First-principles data

[r2SCAN+rVV10] hexagonal Tl2SiCl6 in P6_3mc, No. 186: unit-cell volume (Z = 2) = 440.6 Å³